1. ordered Hg0.75Zn0.25Se (space group I-42m, tetragonal): r2SCAN+rVV10 cell volume (16 atoms) 435.2 Å³
2. TaCo4Ti5 (space group P4/mmm): SevenNet-0 (machine-learned potential) (remark: doubtful: it relaxed to a cell whose proportions differ from the given one's by over 8%) unit cell volume (Z = 1) 141.3 Å³
3. cubic calcium hafnium oxide: WC unit cell volume 67.32 Å³, number of formula units Z 1
4. YNbN2 (space group P6_3/mmc, hexagonal): optB88-vdW cell volume 98.97 Å³, number of atoms in the cell 8
5. NbMo (space group Cmmm, orthorhombic): PET-MAD-S 1.6 (machine-learned potential) unit cell volume 67.32 Å³, number of formula units Z 2, volume per atom 16.83 Å³
6. Mg5Ti3O8 (space group P-6m2, hexagonal): r2SCAN meta-GGA conventional cell volume 149.8 Å³, number of atoms in the cell 16
7. Ag2Te3 (space group Immm): DFT (PBEsol) unit cell volume (10 atoms) 276.2 Å³, volume per atom 27.62 Å³
8. Pb3CdSeTe3 (space group Amm2, orthorhombic): HSE06 hybrid DFT conventional cell volume 514.1 Å³, number of atoms in the cell 16
9. Mn2VSbO6 (space group P2_1/c, monoclinic): r2SCAN+U unit cell volume (Z = 2) 216.6 Å³, volume per atom 10.83 Å³
10. CeMgPd (space group P-62m, hexagonal): r2SCAN meta-GGA volume of the conventional unit cell (Z = 3) 209.6 Å³
11. Ta2W3C5 (space group Amm2, orthorhombic): MACE-MPA-0 (machine-learned potential) volume of the unit cell (Z = 2) 214.8 Å³
12. ZrNbSe3Te (space group Pm, monoclinic): BEEF-vdW volume of the unit cell (12 atoms) 314.9 Å³
13. ZnCdO2 (space group Cm, monoclinic): WC unit-cell volume 327.3 Å³, number of formula units Z 6
14. RbHg(NO2)3 (space group R3): r2SCAN meta-GGA unit cell volume (hexagonal axes, 33 atoms) 489.7 Å³, volume per atom 14.84 Å³
15. B2 ScZn (space group Pm-3m, cubic): MS0 volume of the unit cell (2 atoms) 37.38 Å³, volume per atom 18.69 Å³
16. bismuth disulfide (space group C2/m, monoclinic): r2SCAN+D3(BJ) unit cell volume (Z = 8) 575.5 Å³